[PET-OMAD-S (machine-learned potential)] Hg6TeSSe4 (Cm): unit cell volume = 698.6 Å³, number of formula units Z = 2
[GGA-PBE] FeCoNi (P2/m): unit cell volume (Z = 2) = 67.61 Å³
[MACE-MPA-0 (machine-learned potential)] Ga2Sb2Se3Te3 (C2/m): unit cell volume (20 atoms) = 607.1 Å³, volume per atom = 30.36 Å³
[r2SCAN+rVV10] Sr3Nb4Zn10 (P-6m2): unit cell volume = 363.0 Å³, number of formula units Z = 1
[rev-vdW-DF2] MoWSSe3 (P3m1): unit cell volume = 119.1 Å³, number of atoms in the cell = 6, volume per atom = 19.85 Å³
[GGA-PBE] CsTlBrF2 (Imm2): unit cell volume (Z = 4) = 588.4 Å³
[EAM (force field)] CoAg3 (Pm-3m): unit cell volume (4 atoms) = 62.51 Å³
[r²SCAN] ZrTi2Nb2 (P2/c): unit cell volume (10 atoms) = 187.0 Å³
[r²SCAN] W2SeO5 (I4/mmm): unit cell volume (16 atoms) = 250.3 Å³
[r2SCAN+D3(BJ)] HgBe4STe4 (R3m): unit cell volume (hexagonal axes, Z = 3) = 682.5 Å³
[r2SCAN+D3(BJ)-ATM+SOC] Rb2BaThTe4 (P2/m): unit cell volume = 339.4 Å³, number of formula units Z = 1
[optPBE-vdW] corundum-type In2S3: unit cell volume (hexagonal axes) = 695.8 Å³, number of atoms in the cell = 30
[r2SCAN+rVV10] MgBe2Se3 (Cmc2_1): unit cell volume (Z = 4) = 472.3 Å³
[r²SCAN] NaCl-type RaS: unit cell volume (8 atoms) = 290.4 Å³, volume per atom = 36.30 Å³
[optB88-vdW] PbSnO2 (P4mm): unit cell volume = 82.30 Å³, number of formula units Z = 1, volume per atom = 20.57 Å³
[r²SCAN] NbMoCN (Pmm2): unit cell volume (Z = 1) = 42.48 Å³
[PBE+D3] In3NAs2 (Imm2): unit cell volume (12 atoms) = 288.3 Å³
[r²SCAN] TaVN (P4/nmm): unit cell volume = 69.50 Å³, number of atoms in the cell = 6
[r²SCAN] Sr3Ag4In4 (Immm): unit cell volume (22 atoms) = 602.1 Å³, volume per atom = 27.37 Å³
[SOGGA] MgPd2Ga (P4/mmm): unit cell volume (Z = 1) = 58.37 Å³
[MACE-MPA-0 (machine-learned potential)] CdAl (Fd-3m): unit cell volume = 329.3 Å³, number of formula units Z = 8
[r2SCAN+SOC] Zr3N (P6_322): unit cell volume (8 atoms) = 146.5 Å³
[WC] Y3InN4 (Pmmm): unit cell volume (8 atoms) = 111.1 Å³, volume per atom = 13.88 Å³
[HSE] HfPtO4 (I4_1md): unit cell volume = 280.7 Å³, number of atoms in the cell = 24, volume per atom = 11.70 Å³